Computed values

| crystal | functional | remark | result |
|---|---|---|---|
| Nb3Te4(10-10) deposited on MgSiN2(010) | r²SCAN+rVV10 with HSE06 band edges | this method failed a lab check: a barrier's change between two metals on one substrate | φBn 2.89 eV; φBp 2.70 eV |
| Fm-3m Al(100) on I-42d ZnGeAs2(100), fit 2 | r²SCAN+rVV10 with HSE06 band edges | this method failed a lab check: a barrier's change between two metals on one substrate | φBn 0.697 eV; φBp 0.324 eV |
| Be(0001) on La2O3(0001) (A-type sesquioxide structure) | r²SCAN+rVV10 with HSE06 band edges | - | φBn 2.37 eV |
| Cu(110) deposited on Rb2TeCl6(110) | r²SCAN+rVV10 with HSE06 band edges | this method failed a lab check: a barrier's change between two metals on one substrate | φBn 0.0784 eV; φBp 3.00 eV |
| Al0.6Hf0.4O1.03N0.44 gate dielectric on 4H-SiC | r²SCAN with hybrid band edges | a learned potential made the glass; this method failed a lab check: barrier for electrons | ΔEc (Al0.6Hf0.4O1.03N0.44 relative to 4H-SiC) 0.636 eV |
| Ti2GaC(0001) deposited on MgTe(11-20) | r²SCAN+rVV10 with HSE06 band edges | this method failed a lab check: a barrier's change between two metals on one substrate | φBn 0.896 eV; φBp 2.22 eV |
| BeCu on SiGe(001) | r²SCAN with HSE06 band edges | this method failed its lab check | φBn 0.67 eV; φBp 0.36 eV |
| Mn3Ga(001) deposited on InGaP2(100) [zincblende (110)] | r²SCAN+rVV10 with HSE06 band edges | this method failed a lab check: a barrier's change between two metals on one substrate | φBn 0.75 eV; φBp 1.03 eV |
| P21/c Pt5Se4(001) on Amm2 BaTiO3(010) | r²SCAN+rVV10 with HSE06 band edges | this method failed a lab check: a barrier's change between two metals on one substrate | φBn 1.06 eV; φBp 2.46 eV |
| hexagonal Co(0001) deposited on cubic ZnS(111)A | r²SCAN+rVV10 with HSE06 band edges | this method failed a lab check: a barrier's change between two metals on one substrate | φBn 2.03 eV; φBp 1.37 eV |
| H-terminated diamond(100)/ScSi interface | r²SCAN with HSE06 band edges | this method failed its lab check | φBn 3.85 eV; φBp 1.45 eV |
| Zr2Pd on GaN(10-10) | r²SCAN with HSE06 band edges | this method failed its lab check | φBn 0.71 eV; φBp 2.44 eV |
| NbCrN on Si(001) | r²SCAN with HSE06 band edges | this method failed its lab check | φBn 0.58 eV; φBp 0.53 eV |
| KBr(110) (rock salt structure) with a Re(0001) overlayer | r²SCAN+rVV10 with HSE06 band edges | - | φBn 2.15 eV |
| Cd(0001) deposited on HfS2(0001) | r²SCAN+rVV10 with HSE06 band edges | this method failed a lab check: a barrier's change between two metals on one substrate | φBn 0.24 eV; φBp 1.60 eV |
| Ru7B3(0001) deposited on ThSe2(001) | r²SCAN+rVV10 with HSE06 band edges | this method failed a lab check: a barrier's change between two metals on one substrate | φBn 0.0532 eV; φBp 0.998 eV |
| amorphous Be0.8Zr0.2O1.2 on 4H-SiC | r²SCAN with hybrid band edges | a learned potential made the glass; this method failed a lab check: barrier for electrons | ΔEc (Be0.8Zr0.2O1.2 relative to 4H-SiC) 1.50 eV |
| Ga2O3(010) (β-gallia structure) with a Bi(0001) overlayer | r²SCAN+rVV10 with HSE06 band edges | - | φBn 1.25 eV |
| Ta0.7Sm0.3O2.2 gate dielectric on 4H-SiC | r²SCAN with hybrid band edges | a learned potential made the glass; this method failed a lab check: barrier for electrons; 4f levels left out | ΔEc (Ta0.7Sm0.3O2.2 relative to 4H-SiC) 0.302 eV |
| Mo2B(001) deposited on BaMgF4(010) | r²SCAN+rVV10 with HSE06 band edges | this method failed a lab check: a barrier's change between two metals on one substrate | φBn 2.20 eV; φBp 7.27 eV |
| monolayer MoSSe (S side down) on Pd(111) | r²SCAN+rVV10 with HSE06 band edges | this method failed a lab check: a barrier's change between two contacts, against spectra | φBn 0.766 eV; φBp 1.18 eV |
| SiGe(110)/YRh interface | r²SCAN with HSE06 band edges | this method failed its lab check | φBn 0.61 eV; φBp 0.43 eV |
| 6H-SiC(0001)/Zn interface | r²SCAN with HSE06 band edges | this method failed its lab check | φBn 1.22 eV; φBp 1.69 eV |
| hexagonal Co(0001) deposited on t-ZrO2(101) | r²SCAN+rVV10 with HSE06 band edges | this method failed a lab check: a barrier's change between two metals on one substrate | φBn 2.06 eV; φBp 3.63 eV |
| P63/mmc Ti2AlN(0001) on R3m InSe(0001) | r²SCAN+rVV10 with HSE06 band edges | this method failed a lab check: a barrier's change between two metals on one substrate | φBn 0.543 eV; φBp 0.580 eV |
| LaGa2(0001) deposited on SrF2(111) | r²SCAN+rVV10 with HSE06 band edges | this method failed a lab check: a barrier's change between two metals on one substrate | φBn 1.05 eV; φBp 8.02 eV |
| LaCd(100) deposited on ZrCoBi(100) | r²SCAN+rVV10 with HSE06 band edges | this method failed a lab check: a barrier's change between two metals on one substrate | φBn 0.29 eV; φBp 1.00 eV |
| Ga0.9Ti0.1O1.13N0.28 gate dielectric on Ge | r²SCAN with hybrid band edges | a learned potential made the glass; this method failed its lab check | ΔEc (Ga0.9Ti0.1O1.13N0.28 relative to Ge) 0.515 eV; ΔEv (Ge relative to Ga0.9Ti0.1O1.13N0.28) 2.828 eV |
| Ir(100) deposited on Ag3PO4(100) | r²SCAN+rVV10 with HSE06 band edges | this method failed a lab check: a barrier's change between two metals on one substrate | φBn 0.227 eV; φBp 1.54 eV |
| Fd-3m ZrW2(111) on Pnnm FeAs2(001) | r²SCAN+rVV10 with HSE06 band edges | this method failed a lab check: a barrier's change between two metals on one substrate | φBn 0.79 eV; φBp 0.54 eV |
| Ni2Si(101) deposited on Li3As(0001) | r²SCAN+rVV10 with HSE06 band edges | this method failed a lab check: a barrier's change between two metals on one substrate | φBn 0.0765 eV; φBp 1.01 eV |
| LaOBr(001) (matlockite structure) with an Al(111) overlayer | r²SCAN+rVV10 with HSE06 band edges | - | φBn 1.41 eV |